[SevenNet-0 (machine-learned potential)] FeNiHf2O6 [No. 146]: unit cell volume (hexagonal axes) = 355.8 Å³, number of formula units Z = 3
[LDA] PtCu3 [No. 65]: unit cell volume = 97.02 Å³, number of formula units Z = 2
[r2SCAN] La2Os3Rh [No. 194]: unit cell volume = 231.0 Å³, number of formula units Z = 2, volume per atom = 19.25 Å³
[r²SCAN+rVV10] C16H14N2O10 [No. 2]: unit cell volume (Z = 1) = 387.7 Å³
[HSE06] Gd4O4SeS [No. 12]: unit cell volume = 352.2 Å³, number of atoms in the cell = 20
[PET-OMAD-S (machine-learned potential)] MoNiAl2 [Fm-3m]: unit cell volume (Z = 4) = 213.0 Å³
[LDA] CaFCl [No. 216]: unit cell volume = 218.1 Å³, number of atoms in the cell = 12
[PBE] W2CrN3 [P1]: unit cell volume (Z = 1) = 59.03 Å³